## Sn2PdIrLa [P4/nmm]
r²SCAN results
5d orbital population per La atom (occupied states): 2.0
band center ε_5d − EF of occupied La states: -2.46 eV
4f orbital population per La atom (occupied states): 0.2
band center ε_4f − EF of occupied La states: -1.83 eV
5d orbital population per Ir atom (occupied states): 8.1
band center ε_5d − EF of occupied Ir states: -2.72 eV